Simulation summary

- triclinic Cu2 Li5 Ni3 O10 (P-1, triclinic): r2SCAN density ρ 4.91 g/cm^3, formation energy with respect to competing phases 40 meV/atom, cohesive energy (E_coh) 4.33 eV/atom
- orthorhombic Au2 Ba1 S4 Sn1 (I222, orthorhombic): HSE06+SOC S_undoped(900 K) -37 uV/K
- hexagonal Ga2 Pd1 Pt1 Ti2 (P-6m2, hexagonal): PBEsol density of states N(E) averaged over approximately EF ± 0.2 eV 0.623 states/eV per atom
- cubic Ca1 H6 K1 Rh1 (F-43m, cubic): r2SCAN+SOC spin-orbit split-off energy 0.19 eV, valence-band spin splitting Δv 170 meV, spin-orbit-induced spin splitting in the conduction band 0.00 meV
- orthorhombic Cd3 Hg1 S2 Te2 (Pmm2, orthorhombic): PBEsol shear modulus (VRH average) 14.50 GPa, Hill-averaged Young's modulus 39.67 GPa, ν (Hill average) 0.368, polycrystalline longitudinal sound velocity 3.384 km s⁻¹, S-wave velocity of the polycrystalline material 1.546 km s⁻¹, elastic-constant Debye temperature TD 168.2 K
- Hf2O(AsO4)2 (Cmce), neutral O vacancy, O-rich: r2SCAN formation enthalpy 2.32 eV
- Sr3ZrTi2O9 (P-3m1): r2SCAN formation enthalpy -3.48 eV/atom
- La5YSc4Al5SiO23N (P1): HSE06 total magnetic moment per atom 0.00 μB per atom